DFT results

Formula  Space group  Functional  Result
rhombohedral CaPb2As2  R-3m, no. 166  r2SCAN+rVV10  theoretical E_g (with SOC) 0.06 eV
triclinic WRh4Pt7  P-1, no. 2  r2SCAN  theoretical E_g (with SOC) 0.00 eV
orthorhombic GdSnGe  Cmcm, no. 63  r2SCAN  theoretical E_g (with SOC) 0.00 eV
orthorhombic Zr2TaRu  Imm2, no. 44  r2SCAN  theoretical E_g (with SOC) 0.00 eV
monoclinic HfTi2Ni3PdAs4  Pm, no. 6  r2SCAN  theoretical E_g (with SOC) 0.00 eV
orthorhombic InGa3Sb3As  Pmn21, no. 31  HSE06  theoretical E_g (with SOC) 0.28 eV; signed distance to the hull of all other phases (positive above) 37 meV per atom
orthorhombic BaAuInGa2  Imm2, no. 44  r2SCAN  theoretical E_g (with SOC) 0.00 eV
Pd2InSb  P-6m2  HSE06  theoretical E_g (with SOC) 0.00 eV
La5YTe6  C2/m  r2SCAN+rVV10  theoretical E_g (with SOC) 0.00 eV
orthorhombic HfPtSb  Pnma, no. 62  HSE06  theoretical E_g (with SOC) 0.00 eV
rhombohedral K2PaOs3O12  R-3m, no. 166  r2SCAN  theoretical E_g (with SOC) 0.00 eV
orthorhombic TaWS4  Amm2, no. 38  r2SCAN+rVV10  theoretical E_g (with SOC) 0.00 eV
monoclinic Ag8Cu8Al16GeS31  Cm, no. 8  r2SCANh  theoretical E_g (with SOC) 2.12 eV; D_calc 3.76 g cm⁻³; signed distance to the hull of all other phases (positive above) 72 meV per atom
tetragonal Ta5CrRu4  P4/mmm, no. 123  r2SCAN  theoretical E_g (with SOC) 0.00 eV
orthorhombic Sc2TaN3  Pnma, no. 62  r2SCAN  theoretical E_g (with SOC) 0.00 eV
cubic HfBe13  Fm-3c, no. 226  r2SCAN  theoretical E_g (with SOC) 0.00 eV